{"compound": "ZrWB2", "space_group": "Amm2", "method": "r2SCAN", "bare intraband plasma frequency ħω_p [eV]": 3.33, "lowest unscreened intraband plasma energy over electric-field directions [eV]": 2.90, "ħω of the lowest plasmon [eV]": 22.04, "total solar absorptance of an opaque surface [%]": 44, "light transmittance τ_v of a 10 nm layer [%]": 23, "hyperbolic bandwidth [eV]": 0.00}
{"compound": "Sr3In2Sn4", "space_group": "C2/m", "method": "r2SCAN", "bare intraband plasma frequency ħω_p [eV]": 2.83, "lowest unscreened intraband plasma energy over electric-field directions [eV]": 1.98, "ħω of the lowest plasmon [eV]": 11.36, "total solar absorptance of an opaque surface [%]": 54, "light transmittance τ_v of a 10 nm layer [%]": 25, "hyperbolic bandwidth [eV]": 0.00}
{"compound": "D023 Cu3Zn", "space_group": "I4/mmm", "method": "r2SCAN", "bare intraband plasma frequency ħω_p [eV]": 8.24, "lowest unscreened intraband plasma energy over electric-field directions [eV]": 7.37, "ħω of the lowest plasmon [eV]": 10.35, "localised surface plasmon Q factor (−ε_1/ε_2) for 633 nm light": 5.0, "total solar absorptance of an opaque surface [%]": 16, "light transmittance τ_v of a 10 nm layer [%]": 51}
{"compound": "Sc2Mg2AgAu2Zn", "space_group": "P-4m2", "method": "r2SCAN", "bare intraband plasma frequency ħω_p [eV]": 5.06, "lowest unscreened intraband plasma energy over electric-field directions [eV]": 4.99, "ħω of the lowest plasmon [eV]": 12.15, "localised surface plasmon Q factor (−ε_1/ε_2) for 633 nm light": 0.76, "total solar absorptance of an opaque surface [%]": 34, "light transmittance τ_v of a 10 nm layer [%]": 46}
{"compound": "Sc2GaSi", "space_group": "P2_1/m", "method": "r2SCAN", "bare intraband plasma frequency ħω_p [eV]": 3.60, "lowest unscreened intraband plasma energy over electric-field directions [eV]": 2.12, "ħω of the lowest plasmon [eV]": 15.11, "total solar absorptance of an opaque surface [%]": 51, "light transmittance τ_v of a 10 nm layer [%]": 29, "hyperbolic bandwidth [eV]": 0.00}
{"compound": "NiIr2Zn5", "space_group": "I4/mmm", "method": "r2SCAN", "bare intraband plasma frequency ħω_p [eV]": 4.42, "lowest unscreened intraband plasma energy over electric-field directions [eV]": 3.72, "ħω of the lowest plasmon [eV]": 14.85, "localised surface plasmon Q factor (−ε_1/ε_2) for 633 nm light": 0.45, "total solar absorptance of an opaque surface [%]": 36, "light transmittance τ_v of a 10 nm layer [%]": 29}
{"compound": "CaHfCu2", "space_group": "P4/mmm", "method": "r2SCAN", "bare intraband plasma frequency ħω_p [eV]": 4.24, "lowest unscreened intraband plasma energy over electric-field directions [eV]": 2.41, "ħω of the lowest plasmon [eV]": 12.53, "localised surface plasmon Q factor (−ε_1/ε_2) for 633 nm light": 0.04, "total solar absorptance of an opaque surface [%]": 44, "light transmittance τ_v of a 10 nm layer [%]": 37}
{"compound": "AgAu5Zn2", "space_group": "Immm", "method": "r2SCAN", "bare intraband plasma frequency ħω_p [eV]": 7.46, "lowest unscreened intraband plasma energy over electric-field directions [eV]": 7.24, "localised surface plasmon Q factor (−ε_1/ε_2) for 633 nm light": 1.4, "total solar absorptance of an opaque surface [%]": 21, "light transmittance τ_v of a 10 nm layer [%]": 36, "hyperbolic bandwidth [eV]": 0.00}
{"compound": "ZrIrGa", "space_group": "P-62m", "method": "r2SCAN", "bare intraband plasma frequency ħω_p [eV]": 3.52, "lowest unscreened intraband plasma energy over electric-field directions [eV]": 2.48, "ħω of the lowest plasmon [eV]": 17.28, "total solar absorptance of an opaque surface [%]": 48, "light transmittance τ_v of a 10 nm layer [%]": 19, "hyperbolic bandwidth [eV]": 0.00}
{"compound": "LaNiRhGaSn", "space_group": "P4/nmm", "method": "r2SCAN", "bare intraband plasma frequency ħω_p [eV]": 3.85, "lowest unscreened intraband plasma energy over electric-field directions [eV]": 3.07, "ħω of the lowest plasmon [eV]": 13.20, "localised surface plasmon Q factor (−ε_1/ε_2) for 633 nm light": 0.25, "total solar absorptance of an opaque surface [%]": 43, "light transmittance τ_v of a 10 nm layer [%]": 32}
{"compound": "RbTh2Se6", "space_group": "Immm", "method": "r2SCAN+rVV10", "bare intraband plasma frequency ħω_p [eV]": 3.90, "lowest unscreened intraband plasma energy over electric-field directions [eV]": 0.12, "ħω of the lowest plasmon [eV]": 14.02, "threshold photon energy ħω_ib for interband absorption [eV]": 1.53, "total solar absorptance of an opaque surface [%]": 64}
{"compound": "Zr3CBi", "space_group": "Cmcm", "method": "r2SCAN", "bare intraband plasma frequency ħω_p [eV]": 3.16, "lowest unscreened intraband plasma energy over electric-field directions [eV]": 2.54, "ħω of the lowest plasmon [eV]": 17.60, "total solar absorptance of an opaque surface [%]": 49, "light transmittance τ_v of a 10 nm layer [%]": 33, "hyperbolic bandwidth [eV]": 0.00}
{"compound": "fcc Tm", "method": "r2SCAN", "bare intraband plasma frequency ħω_p [eV]": 4.40, "ħω of the lowest plasmon [eV]": 8.19, "localised surface plasmon Q factor (−ε_1/ε_2) for 633 nm light": 0.09, "total solar absorptance of an opaque surface [%]": 43, "light transmittance τ_v of a 10 nm layer [%]": 30, "absorptive part ε_2 of the interband dielectric function averaged from 800 to 2500 nm": 26}
{"compound": "YZr4N6", "space_group": "Cmcm", "method": "r2SCAN", "bare intraband plasma frequency ħω_p [eV]": 2.82, "lowest unscreened intraband plasma energy over electric-field directions [eV]": 1.39, "ħω of the lowest plasmon [eV]": 1.42, "threshold photon energy ħω_ib for interband absorption [eV]": 0.51, "width of the transparency window above the plasmon [eV]": 0.10, "total solar absorptance of an opaque surface [%]": 66}
{"compound": "ScPdZn", "space_group": "Cmcm", "method": "r2SCAN", "bare intraband plasma frequency ħω_p [eV]": 4.92, "lowest unscreened intraband plasma energy over electric-field directions [eV]": 4.42, "ħω of the lowest plasmon [eV]": 12.58, "localised surface plasmon Q factor (−ε_1/ε_2) for 633 nm light": 0.51, "total solar absorptance of an opaque surface [%]": 39, "light transmittance τ_v of a 10 nm layer [%]": 41}
{"compound": "Ca3ZnAl3Ge2", "space_group": "P-62m", "method": "r2SCAN", "bare intraband plasma frequency ħω_p [eV]": 3.21, "lowest unscreened intraband plasma energy over electric-field directions [eV]": 3.05, "ħω of the lowest plasmon [eV]": 13.85, "localised surface plasmon Q factor (−ε_1/ε_2) for 633 nm light": 0.02, "total solar absorptance of an opaque surface [%]": 43, "light transmittance τ_v of a 10 nm layer [%]": 18}